DFT results

crystal, theory, volume change on forming from the elements [%], heat of formation [eV/atom], energy above competing phases [eV/atom]
Ga-substituted Cu3Sn (3 of 10 Sn sites), r²SCAN, -9.24, -0.0282, 0.019